triclinic Y4Zr3O12 in P-1, point defect Cl_O, 2i position, fractional coordinates 0.41, 0.58, 0.18; r²SCAN with HSE06 band edges; unpaired electron number in the q = +1 state 0.00; unpaired electron number in the q = 0 state 1; unpaired electron number in the q = -1 state 0.00
HfIr3(100) (Pm-3m) deposited on Lu2Si2O7(110) (C2/m); r²SCAN+rVV10 (remark: this method failed a lab check: work of separation); work of separation 1.64 J/m^2
Gd2HfO5 in Cmcm; DFT (r2SCAN); effective electron mass in the c direction 0.54 m_e; electron effective mass along b 0.63 m_e; m_e* along a 0.67 m_e
trigonal NaTi3W2Fe2Co3As6 in P3m1; hybrid DFT (HSE06); calculated smallest valence-to-conduction band separation at the same k-point 1.47 eV
monoclinic TiV2O7 in P21/c, temperature: 300; Boltzmann equation in the hybrid HSE06; mean phonon thermal conductivity at 300 K from Boltzmann transport with the HSE06 hybrid functional 1.86 W/mK; LTC in the most thermally resistive direction at 300 K from the phonon Boltzmann equation at the HSE06 level 1.44 W/mK; anisotropy factor κ_lat(max)/κ_lat(min) at T = 300 K from the BTE with the HSE06 hybrid functional 1.73; mean ratio of phonon linewidth to phonon frequency at 300 K from the Boltzmann equation with HSE06 force constants 4.34 %; off-diagonal share of the lattice thermal conductivity at 300 K in an HSE06 BTE calculation 34.54 %
tetragonal CaAgCu2F8 in I-4; hybrid DFT (HSE06); maximum magnitude of the atomic-sphere moment μ(Cu) 0.81 μ_B; maximum magnitude of the atomic-sphere moment μ(Ag) 0.66 μ_B
rhombohedral Li2SrCa2Ge2Te4Se2 in R-3m; r²SCAN+rVV10; net magnetic moment μ 0.00 Bohr magnetons per atom
trigonal SrSiTeO6 in P312, 300 K; DFT (r2SCAN); a-axis lattice thermal conductivity of a single 100 nm grain 8.5 W/mK; phonon thermal conductivity in the b direction inside one 100 nm grain 8.5 W/mK; grain-interior phonon thermal conductivity parallel to c at 100 nm grain size 4.0 W/mK
Ba2HfNbN4 in P4mm; DFT (r2SCAN); net magnetic moment μ 0.00 Bohr magnetons per atom
tetragonal ZrAg3 in I4/mmm, (112) face; DFT (r2SCAN); surface energy σ 1.17 J/m^2
rhombohedral CsRuCl6 in R-3m; r²SCAN+rVV10; antiferromagnetic-to-paramagnetic transition temperature 61 K; magnetic transition temperature from mean-field theory (MFT) 82 K; Curie–Weiss temperature -82 K; magnon bandwidth 14 meV; highest magnon speed 8.2 km s⁻¹
orthorhombic LaCu6Ag6 in Immm; DFT (PBEsol); calculated band gap 0.00 eV
monoclinic Ca9CdO10 in C2/m, point defect Ca_Cd, Δμ at the growth limit of lowest defect ΔH_f; r²SCAN with HSE06 band edges (remark: further charges may be stable); formation energy at the VBM for charge state 0 0.00 eV
Zr8Co2Zn in C2/m; DFT (r2SCAN); optical absorption per unit volume of a small spherical particle in water between 400 and 700 nm 12 μm²/μm³; optical absorption per unit volume of a small spherical particle in water between 700 and 1350 nm 3.9 μm²/μm³
tetragonal ZnTiN2 (zinc titanium nitride) in I-42d; DFT (r2SCAN); bulk elastic modulus 172 GPa
Gd4Al4O11 in Pm; hybrid DFT (HSE06); ε_inf 4.83; index of refraction (n) 2.20; birefringence δ 0.160; R (below E_g) 0.140; electronic polarizability volume 27.6 Å³ per formula unit